DFT results

Ca₄RuIn (#15) | r2SCAN | mean net atomic charge of Ca from Bader analysis 1.21 e | mean net atomic charge of Ru from Bader analysis -2.06 e | mean net atomic charge of In from Bader analysis -2.77 e